DFT results

According to r2SCAN meta-GGA, Y5Ru4Ga in P4/mmm has an energy above the convex hull of 38 meV/atom, a crystal binding energy relative to isolated atoms of 5.25 eV/atom, a density of states at the Fermi level of 0.57 per eV per atom, a Sommerfeld parameter γ from the bare DOS at EF of 13.3 mJ/(mol K²) and a mass density of 7.54 g/cm^3.
At the r2SCAN meta-GGA level, MnFeGe in P-3m1 shows a mean atomic volume Vat (T = 300 K) of 13.38 Å3/atom, a ρ(300 K) of 7.59 g/cm^3, a static bulk modulus B0 of 89 GPa, a bulk modulus B at 0 K of 86 GPa, a bulk modulus B at 300 K of 80 GPa and a constant-pressure heat capacity at 300 K of 72.9 J/(mol K).
According to r2SCAN meta-GGA, HfCoRu2B in P4/mmm has an energy above the convex hull of 55 meV/atom, a crystal binding energy relative to isolated atoms of 6.46 eV/atom, a density of states at the Fermi level of 0.40 per eV per atom, a Sommerfeld parameter γ from the bare DOS at EF of 4.75 mJ/(mol K²), a mass density of 11.49 g/cm^3 and a ΔHf (incl. SOC) of -0.482 eV/atom.
At the r2SCAN meta-GGA level, Ba4GeP in I41/amd shows an energy above the convex hull of 9 meV/atom, a crystal binding energy relative to isolated atoms of 3.40 eV/atom, a density of states at the Fermi level of 0.24 per eV per atom, a Sommerfeld parameter γ from the bare DOS at EF of 3.30 mJ/(mol K²) and a mass density of 4.48 g/cm^3.
According to r2SCAN meta-GGA, CaAl2Sb2O7 in R32 has a phonon entropy at 50 K of 22 J/(mol K), a phonon entropy at 100 K of 70 J/(mol K), a phonon entropy at 200 K of 163 J/(mol K), a phonon entropy at 298 K of 242 J/(mol K), a phonon entropy at 600 K of 416 J/(mol K) and a phonon entropy at 1000 K of 560 J/(mol K).
At the PBEsol+DMFT level, VHfS4 in P-6m2 (with the lattice vectors of WHfS4) shows an electronic specific-heat coefficient γ of 18.036 mJ/(mol K²).
At the r2SCAN+rVV10 level, non-crystalline Si–Ca–Al–O–N (26.7 at.% Si, 9.8 at.% Ca, 4.5 at.% Al, 37.2 at.% O and 21.8 at.% N) (remark: a learned potential made the glass) shows a vibrational entropy at 300 K of 1.68 k_B per atom and a zero-point energy of 96.5 meV/atom.
According to PBEsol+DMFT, TiTaCr2C4 in R-3m has an electronic specific-heat coefficient γ of 20.928 mJ/(mol K²).
According to r2SCAN meta-GGA, Ta3Nb2Pt in P4/mmm has an energy above the convex hull of 95 meV/atom, a crystal binding energy relative to isolated atoms of 7.31 eV/atom, a density of states at the Fermi level of 0.77 per eV per atom, a Sommerfeld parameter γ from the bare DOS at EF of 10.92 mJ/(mol K²), a mass density of 14.6 g/cm^3 and a ΔHf (incl. SOC) of -0.245 eV/atom.
According to r2SCAN meta-GGA, LaCo2C2 in I4/mmm has an energy above the convex hull of 111 meV/atom, a crystal binding energy relative to isolated atoms of 5.86 eV/atom, a density of states at the Fermi level of 0.42 per eV per atom, a Sommerfeld parameter γ from the bare DOS at EF of 4.95 mJ/(mol K²) and a mass density of 7.71 g/cm^3.
According to r2SCAN meta-GGA, CrRuP2 in Cmc21 has an energy above the convex hull of 41 meV/atom, a crystal binding energy relative to isolated atoms of 4.73 eV/atom, a density of states at the Fermi level of 0.19 per eV per atom, a Sommerfeld parameter γ from the bare DOS at EF of 1.80 mJ/(mol K²) and a mass density of 6.62 g/cm^3.
According to r2SCAN, quasi-harmonic to first order, at constant pressure, with the electrons' part, if any, Ba3SiO in Pnma has a heat capacity at constant pressure at 300 K (r2SCAN) of 122.0 J/(mol K).
According to r2SCAN meta-GGA, erbium(III) hydroxide (Er(OH)3) in P63/m has a phonon entropy at 50 K of 7.0 J/(mol K), a phonon entropy at 100 K of 24.5 J/(mol K), a phonon entropy at 200 K of 66.5 J/(mol K), a phonon entropy at 298 K of 104.3 J/(mol K), a phonon entropy at 600 K of 191.1 J/(mol K) and a phonon entropy at 1000 K of 263.2 J/(mol K). When it is measured, the standard entropy is 128.6 J/(mol K) (hexagonal, 298 K).
According to r2SCAN meta-GGA, Ba2MgC6O6N6 in R-3 has a phonon entropy at 50 K of 25 J/(mol K), a phonon entropy at 100 K of 84 J/(mol K), a phonon entropy at 200 K of 204 J/(mol K), a phonon entropy at 298 K of 304 J/(mol K), a phonon entropy at 600 K of 548 J/(mol K) and a phonon entropy at 1000 K of 775 J/(mol K).
According to r2SCAN meta-GGA, Ni12Ga3As in P4/mmm has an energy above the convex hull of 10 meV/atom, a crystal binding energy relative to isolated atoms of 4.45 eV/atom, a density of states at the Fermi level of 0.48 per eV per atom, a Sommerfeld parameter γ from the bare DOS at EF of 18.2 mJ/(mol K²) and a mass density of 9.25 g/cm^3.
According to r2SCAN meta-GGA, Sr3Cu4 in Cmcm has an energy above the convex hull of 71 meV/atom, a crystal binding energy relative to isolated atoms of 3.00 eV/atom, a density of states at the Fermi level of 0.54 per eV per atom, a Sommerfeld parameter γ from the bare DOS at EF of 8.96 mJ/(mol K²) and a mass density of 5.07 g/cm^3.
At the r2SCAN meta-GGA level, Ca3PdZn2 in Pnma shows an energy above the convex hull of 16 meV/atom, a crystal binding energy relative to isolated atoms of 2.63 eV/atom, a density of states at the Fermi level of 0.64 per eV per atom, a Sommerfeld parameter γ from the bare DOS at EF of 9.00 mJ/(mol K²) and a mass density of 3.80 g/cm^3.
At the r2SCAN meta-GGA level, MgCu4ZnGa2 in P4/mmm shows an energy above the convex hull of 66 meV/atom, a crystal binding energy relative to isolated atoms of 3.16 eV/atom, a density of states at the Fermi level of 0.19 per eV per atom, a Sommerfeld parameter γ from the bare DOS at EF of 3.52 mJ/(mol K²) and a mass density of 7.57 g/cm^3.
According to r2SCAN meta-GGA, YMnCoP2 in I-4m2 has an energy above the convex hull of 181 meV/atom, a crystal binding energy relative to isolated atoms of 4.72 eV/atom, a density of states at the Fermi level of 0.36 per eV per atom, a Sommerfeld parameter γ from the bare DOS at EF of 4.20 mJ/(mol K²) and a mass density of 6.32 g/cm^3.
According to PBEsol+DMFT, MgTi2O4 spinel in Fd-3m (+2.4% axial strain along [111] at fixed cross-section) has an electronic specific-heat coefficient γ of 27.496 mJ/(mol K²).
At the PBEsol+DMFT level, the (110) surface of Co2ZnAl3 in P4/mmm (8.1 Å film) shows an electronic specific-heat coefficient γ of 19.164 mJ/(mol K²).
At the r2SCAN meta-GGA level, Ba2Cu2Zn3 in C2/m shows an energy above the convex hull of 47 meV/atom, a crystal binding energy relative to isolated atoms of 2.45 eV/atom, a density of states at the Fermi level of 0.58 per eV per atom, a Sommerfeld parameter γ from the bare DOS at EF of 9.59 mJ/(mol K²) and a mass density of 6.24 g/cm^3.
According to PBEsol+DMFT, NiLi6 in C2/m has an electronic specific-heat coefficient γ of 7.441 mJ/(mol K²).
According to PBEsol+DMFT, Pb2NbO4 in I4/mmm has an electronic specific-heat coefficient γ of 9.149 mJ/(mol K²).